With r²SCAN+U, we obtain for monoclinic Fe3O2F4 (C2, no. 5) an average atomic basin volume of iron from Bader analysis of 8.3 Å³, an average atomic basin volume of oxygen from Bader analysis of 13.5 Å³ and an average atomic basin volume of fluorine from Bader analysis of 12.6 Å³.
With PBEsol+DMFT at 600 K with a fixed double counting, we obtain for orthorhombic Mn3FeSi6 (Pcc2, no. 27) (double counting: fixed, bands: pbesol, kelvin: 600) a proportion of states on the magnetic ions at the poorer edge of the DMFT band gap, defined as 0 if the gap is absent or set by a broad band of 0.00 %.
With r²SCAN, we obtain for V5Zn (Cmmm) (on the lattice of V5Au) (remark: without LO-TO splitting) a maximum zone-center phonon frequency (no LO-TO splitting) of 296 cm-1.
With r²SCAN, we obtain for orthorhombic SrPtIn2 (Cmcm, no. 63) a thermal pressure coefficient along the a axis at 300 K of 3.1 MPa/K, a b-axis thermal pressure coefficient at 300 K of 2.3 MPa/K and a thermal pressure slope ∂P_th/∂T along c at 300 K of 2.8 MPa/K.